Crystal; Space group; System; Theory; Remark; Formation energy per atom [eV atom⁻¹]; measured
CaW2O6; C2/m, #12; -; r2SCAN+U; -; -2.5; -
Cd4Zn2STe5; P3m1, #156; -; AM05; -; -0.4; -
RaCaSn; Pnma; -; r2SCAN meta-GGA; -; -0.7; -
hexagonal P4O10; R3c; -; rev-vdW-DF2; -; -2.0; formation enthalpy = -713.2 kcal/mol (hexagonal (H form), 298 K)
RbIBr2; R-3m, #166; -; HSE06 hybrid DFT; -; -1.1; -
Hf4ZrPd; P4/mmm, #123; -; r2SCAN meta-GGA; -; -0.2; -
SrAgI2Br; C2, #5; -; r2SCAN+D3(BJ); -; -1.6; -
Zr4PdAg; I422, #97; -; HSE06 hybrid DFT; -; -0.2; -
BaSrNi2P2; P-3m1, #164; -; r2SCAN meta-GGA; -; -0.9; -
Ni2PdP; I-4, #82; -; r2SCAN meta-GGA; -; -0.4; -
CdZn4Te4S; Imm2, #44; -; r2SCAN+rVV10; -; -0.6; -
Hf2TiCN2; I4/mmm, #139; -; DFT (PBEsol); -; -1.6; -
KNaIn2As2; P2_1/m, #11; 2 + 2 superlattice; DFT (PBEsol); -; -0.4; -
ZrTiW4; F-43m, #216; -; r2SCAN meta-GGA; -; 0.0; -
As2S2Se; Pnnm, #58; -; DFT (PBEsol); -; -0.1; -
Eu2HI2F; P-4m2; -; r2SCAN+rVV10; -; -2.2; -
rock-salt PbTe; Fm-3m; -; r2SCAN, corrected for spin-orbit coupling; -; -0.4; formation enthalpy = -70.7 kJ/mol (298 K)
AuAlS2; R-3m; -; HSE06+D3(BJ); doubtful: it includes the strain energy of another functional's geometry; -0.9; -
TaNbGa2; Pmc2_1, #26; -; r2SCAN meta-GGA; -; -0.3; -
Cd4BeSe5; I-4, #82; -; r2SCAN+rVV10; -; -0.8; -
Ir3PtAl4; R-3m; -; rev-vdW-DF2; doubtful: it includes the strain energy of another functional's geometry; -0.9; -
Ti4MnIr3; I4/mmm; -; r2SCAN meta-GGA; -; -0.8; -
Sn3Pb2Si; P3m1; -; DFT (PBEsol); -; 0.2; -
NbRu3; I4/mmm; -; r2SCAN+SOC; -; -0.1; -